Simulation summary

Within r2SCAN meta-GGA, orthorhombic Au<sub>6</sub>Zn<sub>5</sub>Ga (Cmmm) is found to have a distance to the convex hull of 44 meV/atom, a cohesive energy of 2.75 eV atom⁻¹, a DOS at the Fermi level of 0.23 per eV per atom, a bare Sommerfeld coefficient of 6.6 mJ/(mol K²), a density of 13.84 g/cm^3 and a formation energy with SOC of -0.192 eV atom⁻¹.
Within r²SCAN+U, monoclinic Mn<sub>2</sub>V<sub>4</sub>O<sub>9</sub> (C2/c) is found to have a distance to the convex hull of 49 meV/atom, a DOS at the Fermi level of 0.31 per eV per atom, a bare Sommerfeld coefficient of 11.1 mJ/(mol K²) and a density of 4.90 g/cm^3.
When InTe (I4/mcm) is measured, the formation enthalpy is -17.2 kcal/mol, or -0.373 eV/atom (298 K). When InTe (tetragonal, I4/mcm) is measured, the density is 6.29 g/cm³. InTe (Fm-3m) was studied in r²SCAN+rVV10, where its distance to the convex hull equals 48 meV/atom, its cohesive energy equals 2.97 eV atom⁻¹, its DOS at the Fermi level equals 0.45 per eV per atom, its bare Sommerfeld coefficient equals 2.10 mJ/(mol K²), its density equals 6.79 g/cm^3 and its formation energy with SOC equals -0.385 eV atom⁻¹.
Within r2SCAN meta-GGA, hexagonal LaCuP (P-6m2) is found to have a distance to the convex hull of 101 meV/atom, a cohesive energy of 4.85 eV atom⁻¹, a DOS at the Fermi level of 0.66 per eV per atom, a bare Sommerfeld coefficient of 4.65 mJ/(mol K²) and a density of 6.43 g/cm^3.
orthorhombic Y<sub>3</sub>RhIr<sub>2</sub>Al<sub>2</sub>Sn (Amm2) was studied in r2SCAN meta-GGA, where its distance to the convex hull equals 76 meV/atom, its cohesive energy equals 5.65 eV atom⁻¹, its DOS at the Fermi level equals 0.57 per eV per atom, its bare Sommerfeld coefficient equals 12.06 mJ/(mol K²), its density equals 8.66 g/cm^3 and its formation energy with SOC equals -0.921 eV atom⁻¹.
Within r2SCAN meta-GGA, TiVCo (Amm2) is found to have a distance to the convex hull of 91 meV/atom, a cohesive energy of 4.88 eV atom⁻¹, a DOS at the Fermi level of 0.79 per eV per atom, a bare Sommerfeld coefficient of 5.58 mJ/(mol K²) and a density of 6.59 g/cm^3.
monoclinic NiPSe (P2<sub>1</sub>/c) was studied in r2SCAN meta-GGA, where its distance to the convex hull equals 49 meV/atom, its cohesive energy equals 3.85 eV atom⁻¹, its DOS at the Fermi level equals 0.52 per eV per atom, its bare Sommerfeld coefficient equals 3.66 mJ/(mol K²) and its density equals 5.86 g/cm^3.
Within r2SCAN meta-GGA, pyrochlore Eu<sub>2</sub>Ru<sub>2</sub>O<sub>7</sub> is found to have a distance to the convex hull of 0.0 meV/atom, a cohesive energy of 5.51 eV atom⁻¹, a DOS at the Fermi level of 0.99 per eV per atom, a bare Sommerfeld coefficient of 25.7 mJ/(mol K²) and a density of 7.53 g/cm^3.
Within r2SCAN meta-GGA, FrZn3F9 (P6/mmm) is found to have a distance to the convex hull of 0.0 meV/atom, a DOS at the Fermi level of 0.37 per eV per atom, a bare Sommerfeld coefficient of 11.3 mJ/(mol K²), a density of 5.30 g/cm^3 and a formation energy with SOC of -2.287 eV atom⁻¹.
orthorhombic IrCu<sub>5</sub>Zn<sub>6</sub> (Cmmm) was studied in r2SCAN meta-GGA, where its distance to the convex hull equals 33 meV/atom, its cohesive energy equals 3.08 eV atom⁻¹, its DOS at the Fermi level equals 0.32 per eV per atom, its bare Sommerfeld coefficient equals 8.9 mJ/(mol K²), its density equals 9.83 g/cm^3 and its formation energy with SOC equals -0.128 eV atom⁻¹.
Within r2SCAN meta-GGA, rhombohedral PdCu<sub>2</sub>Sn<sub>4</sub> (R-3m) is found to have a distance to the convex hull of 48 meV/atom, a cohesive energy of 3.66 eV atom⁻¹, a DOS at the Fermi level of 0.35 per eV per atom, a bare Sommerfeld coefficient of 5.74 mJ/(mol K²), a density of 8.24 g/cm^3 and a formation energy with SOC of -0.093 eV atom⁻¹.
Within r2SCAN meta-GGA, cubic Ti<sub>6</sub>PdBi (Pm-3) is found to have a distance to the convex hull of 18 meV/atom, a cohesive energy of 4.56 eV atom⁻¹, a DOS at the Fermi level of 0.70 per eV per atom, a bare Sommerfeld coefficient of 13.12 mJ/(mol K²), a density of 7.25 g/cm^3 and a formation energy with SOC of -0.232 eV atom⁻¹.
tetragonal SrNi<sub>2</sub>Sb<sub>2</sub> (P4/nmm) was studied in r2SCAN meta-GGA, where its distance to the convex hull equals 6 meV/atom, its cohesive energy equals 3.81 eV atom⁻¹, its DOS at the Fermi level equals 0.60 per eV per atom, its bare Sommerfeld coefficient equals 7.10 mJ/(mol K²), its density equals 7.21 g/cm^3 and its formation energy with SOC equals -0.568 eV atom⁻¹.
Ba₂ZrIrO₆ (Fm3̄m, No. 225) was studied in r2SCAN meta-GGA, where its distance to the convex hull equals 2 meV/atom, its cohesive energy equals 6.13 eV atom⁻¹, its DOS at the Fermi level equals 0.36 per eV per atom, its bare Sommerfeld coefficient equals 8.4 mJ/(mol K²), its density equals 7.87 g/cm^3 and its formation energy with SOC equals -2.751 eV atom⁻¹.
monoclinic Ni<sub>2</sub>AuZn<sub>8</sub> (C2/m) was studied in r2SCAN meta-GGA, where its distance to the convex hull equals 40 meV/atom, its cohesive energy equals 2.39 eV atom⁻¹, its DOS at the Fermi level equals 0.29 per eV per atom, its bare Sommerfeld coefficient equals 7.5 mJ/(mol K²), its density equals 9.44 g/cm^3 and its formation energy with SOC equals -0.168 eV atom⁻¹.
Within r2SCAN meta-GGA, SrCoGe2 (Cmcm) is found to have a distance to the convex hull of 61 meV/atom, a cohesive energy of 3.95 eV atom⁻¹, a DOS at the Fermi level of 0.51 per eV per atom, a bare Sommerfeld coefficient of 4.84 mJ/(mol K²) and a density of 6.15 g/cm^3.
monoclinic W<sub>3</sub>Mo<sub>9</sub>Ge<sub>4</sub> (Pm) was studied in r2SCAN meta-GGA, where its distance to the convex hull equals 49 meV/atom, its cohesive energy equals 5.71 eV atom⁻¹, its DOS at the Fermi level equals 0.46 per eV per atom, its bare Sommerfeld coefficient equals 17.3 mJ/(mol K²), its density equals 11.74 g/cm^3 and its formation energy with SOC equals -0.068 eV atom⁻¹.
Within r2SCAN meta-GGA, hexagonal Sc<sub>5</sub>In<sub>4</sub> (P6<sub>3</sub>/mcm) is found to have a distance to the convex hull of 31 meV/atom, a cohesive energy of 3.80 eV atom⁻¹, a DOS at the Fermi level of 0.68 per eV per atom, a bare Sommerfeld coefficient of 14.40 mJ/(mol K²) and a density of 5.48 g/cm^3.
Within r2SCAN meta-GGA, orthorhombic MnAu<sub>8</sub>In<sub>2</sub> (Immm) is found to have a distance to the convex hull of 16 meV/atom, a cohesive energy of 3.40 eV atom⁻¹, a DOS at the Fermi level of 0.34 per eV per atom, a bare Sommerfeld coefficient of 8.8 mJ/(mol K²), a density of 14.94 g/cm^3 and a formation energy with SOC of -0.184 eV atom⁻¹.
Within r2SCAN meta-GGA, tetragonal Ca<sub>4</sub>PdZn (P4/mmm) is found to have a distance to the convex hull of 46 meV/atom, a cohesive energy of 2.64 eV atom⁻¹, a DOS at the Fermi level of 0.59 per eV per atom, a bare Sommerfeld coefficient of 8.40 mJ/(mol K²) and a density of 3.15 g/cm^3.
Within r2SCAN meta-GGA, Sr3Mg8Zn3 (Immm) is found to have a distance to the convex hull of 71 meV/atom, a cohesive energy of 1.74 eV atom⁻¹, a DOS at the Fermi level of 0.51 per eV per atom, a bare Sommerfeld coefficient of 16.8 mJ/(mol K²) and a density of 2.88 g/cm^3.
Within r2SCAN meta-GGA, orthorhombic BaGeSi (Pmmm) is found to have a distance to the convex hull of 65 meV/atom, a cohesive energy of 4.01 eV atom⁻¹, a DOS at the Fermi level of 0.35 per eV per atom, a bare Sommerfeld coefficient of 2.46 mJ/(mol K²) and a density of 4.68 g/cm^3.
Within r2SCAN meta-GGA, monoclinic Au<sub>8</sub>GaSi<sub>2</sub> (C2/m) is found to have a distance to the convex hull of 47 meV/atom, a cohesive energy of 3.61 eV atom⁻¹, a DOS at the Fermi level of 0.25 per eV per atom, a bare Sommerfeld coefficient of 6.4 mJ/(mol K²), a density of 14.4 g/cm^3 and a formation energy with SOC of -0.023 eV atom⁻¹.
Within r2SCAN meta-GGA, cubic ZrNiIrIn (F-43m) is found to have a distance to the convex hull of 29 meV/atom, a cohesive energy of 5.54 eV atom⁻¹, a DOS at the Fermi level of 0.16 per eV per atom, a bare Sommerfeld coefficient of 1.52 mJ/(mol K²), a density of 11.49 g/cm^3 and a formation energy with SOC of -0.564 eV atom⁻¹.
AuZr2S4 (Fd-3m) was studied in r2SCAN meta-GGA, where its distance to the convex hull equals 136 meV/atom, its cohesive energy equals 5.20 eV atom⁻¹, its DOS at the Fermi level equals 0.47 per eV per atom, its bare Sommerfeld coefficient equals 7.84 mJ/(mol K²), its density equals 5.55 g/cm^3 and its formation energy with SOC equals -1.397 eV atom⁻¹.
Within r2SCAN meta-GGA, cubic MgZn<sub>4</sub>Ga (F-43m) is found to have a distance to the convex hull of 87 meV/atom, a cohesive energy of 1.74 eV atom⁻¹, a DOS at the Fermi level of 0.29 per eV per atom, a bare Sommerfeld coefficient of 4.02 mJ/(mol K²) and a density of 6.11 g/cm^3.
cubic VFe<sub>4</sub>Pd (F-43m) was studied in r2SCAN meta-GGA, where its distance to the convex hull equals 90 meV/atom, its cohesive energy equals 4.62 eV atom⁻¹, its DOS at the Fermi level equals 0.53 per eV per atom, its bare Sommerfeld coefficient equals 7.50 mJ/(mol K²) and its density equals 8.16 g/cm^3.
Within r2SCAN meta-GGA, EuSb₂O₆ (P3̄1m, No. 162) is found to have a distance to the convex hull of 0.0 meV/atom, a cohesive energy of 4.76 eV atom⁻¹, a DOS at the Fermi level of 0.36 per eV per atom, a bare Sommerfeld coefficient of 7.56 mJ/(mol K²), a density of 6.30 g/cm^3 and a formation energy with SOC of -2.048 eV atom⁻¹.
Within r2SCAN meta-GGA, tetragonal Ca<sub>2</sub>MgAu<sub>4</sub>Al<sub>3</sub> (P-4m2) is found to have a distance to the convex hull of 28 meV/atom, a cohesive energy of 3.71 eV atom⁻¹, a DOS at the Fermi level of 0.49 per eV per atom, a bare Sommerfeld coefficient of 11.6 mJ/(mol K²), a density of 7.80 g/cm^3 and a formation energy with SOC of -0.698 eV atom⁻¹.
orthorhombic HfTaN<sub>2</sub> (Pbcm) was studied in r2SCAN meta-GGA, where its distance to the convex hull equals 102 meV/atom, its cohesive energy equals 7.51 eV atom⁻¹, its DOS at the Fermi level equals 0.28 per eV per atom, its bare Sommerfeld coefficient equals 2.64 mJ/(mol K²), its density equals 14.53 g/cm^3 and its formation energy with SOC equals -1.530 eV atom⁻¹.
Experiment gives PdBi2 (froodite, C2/m) a density of 11.5 g/cm³ (synthetic, measured). Experiment gives PdBi2 (β, I4/mmm) a Sommerfeld coefficient of 7.56 mJ/(mol K²) (single crystal, specific heat). Within r²SCAN+rVV10, cubic PdBi<sub>2</sub> (Fm-3m) is found to have a distance to the convex hull of 0.0 meV/atom, a cohesive energy of 3.40 eV atom⁻¹, a DOS at the Fermi level of 0.34 per eV per atom, a bare Sommerfeld coefficient of 2.40 mJ/(mol K²), a density of 11.22 g/cm^3 and a formation energy with SOC of -0.167 eV atom⁻¹.
Within r2SCAN meta-GGA, Sc2CoIn (P4/mmm) is found to have a distance to the convex hull of 0.0 meV/atom, a cohesive energy of 4.26 eV atom⁻¹, a DOS at the Fermi level of 0.44 per eV per atom, a bare Sommerfeld coefficient of 4.12 mJ/(mol K²) and a density of 5.73 g/cm^3.